When BiAlO3 (11-20) (R3c) grown on AlSb (110) (F-43m) is calculated with r2SCAN+rVV10, the shortest distance across is 1.76 Å.